Computed values

Within DFT-r2SCAN, SrPdIn (C2/m) is found to have a ρλ product along the least favorable axis of 46.7 ×10⁻¹⁶ Ω m².